Within r2SCAN+rVV10, Ba3Ce2ThAs6 (space group C2/m) is found to have a convex hull distance ΔE_hull of 18 meV atom⁻¹, an atomization energy per atom of 4.86 eV/atom, a ρ of 6.13 g/cm3 and a ΔEf with SOC of -1.524 eV/atom.

Sc15Si20Bi6 (space group P-62m) (no spin) was studied in r2SCAN+rVV10, where its ρ equals 5.02 g/cm3, its atomization energy per atom equals 4.85 eV/atom and its total DOS at the Fermi energy equals 0.278 per eV per atom.

Within r²SCAN, V4CuAuC2 (space group P-6m2) is found to have a Drude plasma energy ħΩ_p of 3.99 eV, a Fermi velocity vF (rms) of 3.24 ×10⁵ m/s, a resistivity–mean free path product (ρλ) of 10.7 ×10⁻¹⁶ Ω m², a minimum plasma energy ħω_p of 3.87 eV, a highest plasma frequency ωp in any direction of 4.21 eV and a resistivity–mean free path product along the best axis of 10.2 ×10⁻¹⁶ Ω m².

CaMg8Pd4 (space group I4/mmm) was studied in r²SCAN, where its ΔEf equals -0.5 eV/atom.

YCd3 (space group Cmcm) was studied in r²SCAN, where its real part of the relative permittivity at 633 nm equals -8.0 and its imaginary permittivity ε″ at 633 nm equals 14.

C8H9N3O2 (space group P-1) was studied in HSE, where its calculated Eg equals 4.3 eV.

Within r2SCAN and r2SCAN+rVV10, ZnAl2Te4 (space group P-42m) (remark: signs depend on the cell's orientation) is found to have a r63^ion of -0.43 pm/V and a r41^ion of -0.03 pm/V.

Within HSE, KSb2(PO4)(SO4)2(011) surface (space group P-1) (K termination above O, from the bulk band edges) is found to have a CBM depth below vacuum of 1.3 eV.

rock salt HfC (space group Fm-3m) was studied in r²SCAN (remark: without LO-TO splitting), where its top zone-centre optical mode equals 421 cm-1.

Within r2SCAN with HSE06 band edges, Y at the Sr position in scheelite-type SrZnF4 (in the growth that favours it most) is found to have a ΔEf(q = +1) with the Fermi energy at the VBM of -4.93 eV, a ΔEf(q = 0) with the Fermi energy at the VBM of 1.40 eV and a ΔEf(q = -1) with the Fermi energy at the VBM of 7.98 eV.

Within r2SCAN+rVV10, Y4As3 (space group R-3m) is found to have a V/N of 27 Å³/atom.

Li at the Mg position in MgZnO2 (space group Pmc21) was studied in r2SCAN with HSE06 band edges (remark: further charges may be stable), where its no. of unpaired electrons for defect charge 0 equals 1 and its no. of unpaired electrons for defect charge -1 equals 0.00.

Within r²SCAN, a neutral Au vacancy in Sr3Au8Ge3 (space group Pnnm) (site 4g at 0.19 0.5 0, Au-rich) is found to have a defect formation energy without geometry optimisation of 0.81 eV.

Ag4HfTe4 (space group I-42m) was studied in r2SCAN+rVV10 and r2SCAN (remark: signs depend on the cell's orientation), where its e14 coefficient equals -0.17 C m⁻² and its e36 coefficient equals -0.05 C m⁻².

Within r²SCAN, SrPd3Hf4O12 (space group Im-3) is found to have a ΔEf of -2.7 eV/atom.

C14 TaCo2 (at 600 K) was studied in r²SCAN, where its phonon frequency below which 50% of the heat is carried for a grain size of 100 nm equals 134 cm-1 and its phonon frequency below which 90% of the heat is carried for a grain size of 100 nm equals 228 cm-1.